According to r²SCAN, Sc4GeSe3 [I4/mmm] has a Bader volume averaged over Sc sites of 11.5 Å^3, a Bader volume averaged over Ge sites of 30.9 Å^3 and a Bader volume averaged over Se sites of 29.2 Å^3. At the r²SCAN level, TaFe4Al3 [P4/mmm] shows a Bader volume averaged over Ta sites of 13.9 Å^3, a Bader volume averaged over Fe sites of 16.7 Å^3 and a Bader volume averaged over Al sites of 7.4 Å^3. According to r²SCAN, Cr2Pd4Au3 [C2/m] has a Bader volume averaged over Cr sites of 10.9 Å^3, a Bader volume averaged over Pd sites of 16.2 Å^3 and a Bader volume averaged over Au sites of 18.3 Å^3. According to r²SCAN, Sc2Se3 [R-3] has a Bader volume averaged over Sc sites of 10.8 Å^3 and a Bader volume averaged over Se sites of 33.9 Å^3. At the r2SCAN+U level, NaVO(AsO4) [P21/c] shows a Bader volume averaged over Na sites of 8.3 Å^3, a Bader volume averaged over V sites of 7.1 Å^3, a Bader volume averaged over As sites of 7.5 Å^3 and a Bader volume averaged over O sites of 14.3 Å^3. At the r²SCAN level, Ti4SiN2S [P-6m2] shows a Bader volume averaged over Ti sites of 8.9 Å^3, a Bader volume averaged over Si sites of 21.0 Å^3, a Bader volume averaged over N sites of 11.6 Å^3 and a Bader volume averaged over S sites of 18.2 Å^3. At the r2SCAN+rVV10 level, BaSrMg2Bi4 [I4mm] shows a Bader volume averaged over Ba sites of 29.7 Å^3, a Bader volume averaged over Sr sites of 21.6 Å^3, a Bader volume averaged over Mg sites of 8.0 Å^3 and a Bader volume averaged over Bi sites of 48.7 Å^3. According to r2SCAN+rVV10, BaGdAgSe3 [Cmcm] has a Bader volume averaged over Ag sites of 20.3 Å^3, a Bader volume averaged over Ba sites of 26.9 Å^3, a Bader volume averaged over Gd sites of 17.4 Å^3 and a Bader volume averaged over Se sites of 32.5 Å^3. At the r²SCAN level, La2Ni3RuSi4 [P-4m2] shows a Bader volume averaged over La sites of 19.6 Å^3, a Bader volume averaged over Ni sites of 14.7 Å^3, a Bader volume averaged over Ru sites of 19.6 Å^3 and a Bader volume averaged over Si sites of 15.2 Å^3. According to r²SCAN, Nb2FeRu5B2 [P4/mbm] has a Bader volume averaged over Nb sites of 12.6 Å^3, a Bader volume averaged over Fe sites of 10.5 Å^3, a Bader volume averaged over Ru sites of 15.4 Å^3 and a Bader volume averaged over B sites of 7.2 Å^3. At the r²SCAN level, ScZrSnC [P-3m1] shows a Bader volume averaged over Sc sites of 10.9 Å^3, a Bader volume averaged over Zr sites of 14.2 Å^3, a Bader volume averaged over Sn sites of 31.0 Å^3 and a Bader volume averaged over C sites of 16.7 Å^3. At the r²SCAN level, Pd6Au5Ge [Immm] shows a Bader volume averaged over Pd sites of 15.2 Å^3, a Bader volume averaged over Au sites of 17.8 Å^3 and a Bader volume averaged over Ge sites of 12.3 Å^3. According to r²SCAN, Pd2AgZn5 [I4/mmm] has a Bader volume averaged over Pd sites of 17.2 Å^3, a Bader volume averaged over Ag sites of 17.6 Å^3 and a Bader volume averaged over Zn sites of 12.7 Å^3. At the r²SCAN level, Ba2Pt6GaAl [R-3m] shows a Bader volume averaged over Ba sites of 25.9 Å^3, a Bader volume averaged over Pt sites of 24.7 Å^3, a Bader volume averaged over Ga sites of 12.2 Å^3 and a Bader volume averaged over Al sites of 6.4 Å^3. According to r2SCAN+rVV10, C15H12Br2N2O3 [Cc] has a Bader volume averaged over C sites of 9.7 Å^3, a Bader volume averaged over H sites of 5.8 Å^3, a Bader volume averaged over O sites of 15.2 Å^3, a Bader volume averaged over N sites of 12.9 Å^3 and a Bader volume averaged over Br sites of 35.3 Å^3. At the r²SCAN level, YFeNi [Imma] shows a Bader volume averaged over Y sites of 14.9 Å^3, a Bader volume averaged over Fe sites of 16.1 Å^3 and a Bader volume averaged over Ni sites of 17.2 Å^3. At the r²SCAN level, V3Ni6Al [P21/m] shows a Bader volume averaged over V sites of 9.9 Å^3, a Bader volume averaged over Ni sites of 13.1 Å^3 and a Bader volume averaged over Al sites of 5.7 Å^3. At the r²SCAN level, HfZrAs2S2 [Imm2] shows a Bader volume averaged over Hf sites of 12.8 Å^3, a Bader volume averaged over Zr sites of 13.0 Å^3, a Bader volume averaged over As sites of 22.6 Å^3 and a Bader volume averaged over S sites of 22.0 Å^3. According to r2SCAN+rVV10, C8H5F6NO4S2 [Fdd2] has a Bader volume averaged over C sites of 8.8 Å^3, a Bader volume averaged over H sites of 6.2 Å^3, a Bader volume averaged over O sites of 18.1 Å^3, a Bader volume averaged over N sites of 11.4 Å^3, a Bader volume averaged over S sites of 5.7 Å^3 and a Bader volume averaged over F sites of 14.8 Å^3. At the r²SCAN level, BaSr2Ag [Pnma] shows a Bader volume averaged over Ba sites of 43.5 Å^3, a Bader volume averaged over Sr sites of 38.8 Å^3 and a Bader volume averaged over Ag sites of 61.0 Å^3. At the r2SCAN+U level, Li2V2(PO4)3 [P21/c] shows a Bader volume averaged over Li sites of 3.2 Å^3, a Bader volume averaged over V sites of 7.4 Å^3, a Bader volume averaged over P sites of 2.8 Å^3 and a Bader volume averaged over O sites of 15.8 Å^3. At the r²SCAN level, PtAg2Au4 [C2/m] shows a Bader volume averaged over Pt sites of 17.9 Å^3, a Bader volume averaged over Ag sites of 16.1 Å^3 and a Bader volume averaged over Au sites of 18.3 Å^3. At the r2SCAN+U level, SrCa7Mn7TiO22 [Cm] shows a Bader volume averaged over Sr sites of 15.5 Å^3, a Bader volume averaged over Ca sites of 11.6 Å^3, a Bader volume averaged over Mn sites of 8.0 Å^3, a Bader volume averaged over Ti sites of 7.7 Å^3 and a Bader volume averaged over O sites of 12.4 Å^3. According to r²SCAN, Ga2Sn [P63/mmc] has a Bader volume averaged over Ga sites of 18.8 Å^3 and a Bader volume averaged over Sn sites of 25.6 Å^3.